First-principles data

TaP₃ (space group Imm2) | r2SCAN | distance between nearest phosphorus atoms: 2.15 Å | minimum Ta–P interatomic distance: 2.53 Å
Mg₂Cu₂Al₃ (space group C2/m) | r2SCAN | minimum Cu–Al interatomic distance: 2.44 Å | minimum Mg–Cu interatomic distance: 2.67 Å
ordered KHg₀.₅Zn₀.₅F₃ (space group Fm-3m) | r2SCAN | minimum Zn–F interatomic distance: 2.01 Å | minimum Hg–F interatomic distance: 2.27 Å | minimum K–F interatomic distance: 3.02 Å
SrIn₃ (space group Cmcm) | r2SCAN | distance between nearest indium atoms: 3.06 Å | minimum Sr–In interatomic distance: 3.41 Å
LaAcRh₄ (space group F-43m) | r2SCAN | distance between nearest rhodium atoms: 2.72 Å | minimum Ac–Rh interatomic distance: 3.20 Å | minimum La–Rh interatomic distance: 3.20 Å
SbAs3Te6 (space group P21/m) | r2SCAN+rVV10 | minimum As–Te interatomic distance: 2.62 Å | minimum Sb–Te interatomic distance: 2.89 Å
CsNaLiH₃ (space group Cmcm) | r2SCAN | minimum Li–H interatomic distance: 1.90 Å | minimum Na–H interatomic distance: 2.26 Å | minimum Cs–H interatomic distance: 3.03 Å
Ca₂IrZnC (space group P4/mmm) | r2SCAN | minimum Ir–C interatomic distance: 1.92 Å | minimum Ca–C interatomic distance: 2.54 Å | minimum Ca–Zn interatomic distance: 3.19 Å